Ho$_2$Ni$_2$Pb (001) in Cmmm, No. 65 (terminated by 2 Ho, with Ni$_2$Pb beneath) was studied in r2SCAN, where its work function equals 3.13 eV.
Within r2SCAN+rVV10, Tl$_2$BiSbSe$_4$ in Imma, No. 74 is found to have a DOS at the Fermi level (SOC included) of 0.019 per eV per atom.
Sc5MoTcC7 in Amm2 was studied in r2SCAN, where its calculated bandgap energy equals 0.00 eV.
Ca$_2$Ir$_3$O$_9$ in Im$\bar{3}$, No. 204 was studied in r2SCAN, where its PDOS(E$_F$) of calcium 3d orbitals per eV per atom of Ca equals 0.012, its PDOS(E$_F$) of iridium 5d orbitals per eV per atom of Ir equals 0.61 and its PDOS(E$_F$) of oxygen 2p orbitals per eV per atom of O equals 0.14.
Within r2SCAN with HSE06 band edges, C on As's site in MgCuAs in P4/nmm is found to have an acceptor ionization energy (1-/0) of 0.01 eV and a (1-/0) defect level below the bottom of the conduction band of 0.22 eV.
The Cr$_\text{In}$ defect in Ba$_2$InSbSe$_5$ in Cmc2$_1$, No. 36 (at the chemical potential limit most favorable to the defect) was studied in r2SCAN+rVV10 with HSE06 band edges (remark: further charges may be stable; By its imaginary polar vibration the perfect crystal would distort at 0 K, and these numbers are for the undistorted form), where its defect formation energy at the valence band maximum (q = +3) equals 1.04 eV, its defect formation energy at the valence band maximum (q = +2) equals 0.60 eV, its defect formation energy at the valence band maximum (q = +1) equals 0.51 eV, its defect formation energy at the valence band maximum (q = 0) equals 1.00 eV, its defect formation energy at the valence band maximum (q = -1) equals 1.71 eV and its defect formation energy at the valence band maximum (q = -2) equals 3.00 eV.
The S$_\text{Te}$ defect in tetradymite (Bi$_2$Te$_2$S) in R$\bar{3}$m, No. 166 (at the chemical potential limit most favorable to the defect) was studied in r2SCAN+rVV10 with HSE06 band edges, where its defect formation enthalpy with the Fermi energy at midgap equals 0.18 eV.
Within r2SCAN, La$_2$Pt$_3$Zn$_2$ in Cmcm, No. 63 is found to have a spectral extent of optical hyperbolicity of 0.00 eV and an avg. Im ε$_{inter}$ for λ from 800 to 2500 nm of 40.
The F$_\text{O}$ defect in CaZrV$_2$O$_8$ in I$\bar{4}$m2, No. 119 (8i position, fractional coordinates 0.32, 0, 0.06) was studied in HSE06 (remark: further charges may be stable), where its (0/1+) defect level above the top of the valence band equals 3.11 eV and its donor ionization energy (0/1+) equals 0.87 eV.
Ag$_2$SiS$_3$ in Cmc2$_1$, No. 36 was studied in r2SCAN, where its elastic constant C$_{44}$ equals 11.1 GPa, its elastic constant C$_{55}$ equals 16.1 GPa and its elastic constant C$_{66}$ equals 15.2 GPa.
SrSb2O4 in C2/m was studied in r2SCAN+rVV10, where its shear modulus G equals 16.4 GPa, its Young's modulus equals 40.4 GPa, its Poisson's ratio σ equals 0.23, its theoretical density equals 5.22 g/cm^3, its K equals 18.8 GPa and its A$_U$ equals 4.5.
Within r2SCAN, Fe$_2$SiN$_3$ in Cmc2$_1$, No. 36 is found to have a volume of 10.6 Å³ per atom.
Ra$_2$UO$_3$N in Immm, No. 71 was studied in r2SCAN, where its electron density-of-states effective mass equals 1.4 m_0, its effective density of states at the conduction band edge at 300 K equals 4.3e+19 cm⁻³, its CB1–CB2 separation within the CBM spin channel equals 0.06 eV, its hole density-of-states effective mass equals 32 m_0, its effective density of states for holes at T = 300 K equals 4.5e+21 cm⁻³ and its energy separation to the next valence band of the same spin equals 0.78 eV.
Within r2SCAN, Sn$_3$Ge$_4$ in R$\bar{3}$m, No. 166 is found to have a volume of 28.0 Å³ per atom.
Zn$_3$Se$_2$S in Cc, No. 9 was studied in derived from HSE06 and from an estimate of the branch point (r2SCAN), where its shifted branch-point energy relative to the conduction band minimum equals -1.051 eV.
The (001) surface of Rb$_3$Ta(O$_2$)$_4$ (rubidium tetraperoxotantalate) in I$\bar{4}$2m, No. 121 (terminated by half a layer of Rb, with 2 O beneath) was studied in r2SCAN, where its surface energy σ equals 0.35 J m-2.
the Ba$_2$ZrO$_4$ (001) (I4/mmm)/MoTe$_2$ (0001) (P6$_3$/mmc) interface was studied in r2SCAN+rVV10 with HSE06 band edges, where its E$_v$(film) - E$_v$(substrate) equals -0.439 eV and its E$_c$(film) - E$_c$(substrate) equals 2.96 eV.
Within optB88-vdW, AgAu2Cu2 in C2/m (remark: doubtful: it includes the strain energy of another functional's geometry) is found to have an energy relative to the composition-weighted average of Au$_3$Cu$_2$ and Ag$_3$Cu$_2$ in their C2/m forms of -26.39 meV/atom.
Y2C electride in R-3m was studied in r2SCAN+D4, where its shear modulus G equals 33 GPa and its Young's modulus equals 86 GPa.
Within r2SCAN+rVV10, CaAs4 in P41212 is found to have a bulk modulus K of 43 GPa.
Sc$_6$CrIr$_5$ in Immm, No. 71 was studied in PET-OMat-S (machine-learned potential), where its Voigt–Reuss–Hill shear modulus equals 60.27 GPa, its Young's modulus (Voigt–Reuss–Hill average) equals 158.2 GPa, its Hill-averaged Poisson ratio equals 0.312, its speed of sound (longitudinal, polycrystalline) equals 4.601 km/s, its speed of sound (shear waves, polycrystal) equals 2.404 km/s and its Debye temperature from elastic constants equals 311.2 K.
Electrons in La$_2$MgGeO$_6$ in R$\bar{3}$, No. 148 was studied in r2SCAN + SOC, where its Seebeck coefficient (1e+18 cm⁻³ doping, 300 K) equals -627 μV/K, its Seebeck coefficient (1e+19 cm⁻³ doping, 300 K) equals -430 μV/K, its Seebeck coefficient (1e+20 cm⁻³ doping, 300 K) equals -239 μV/K and its Seebeck coefficient (1e+21 cm⁻³ doping, 300 K) equals -80 μV/K.
BaPdGa3 in I4mm was studied in r2SCAN, where its bulk resistivity times mean free path along the axis where the product is largest equals 21.6 ×10⁻¹⁶ Ω m².
A self-trapped hole in Ba$_3$Si$_4$P$_6$ in P2$_1$/m, No. 11 was studied in r2SCAN (remark: no self-trapped carrier was found), where its self-trapping energy equals 0.00 eV.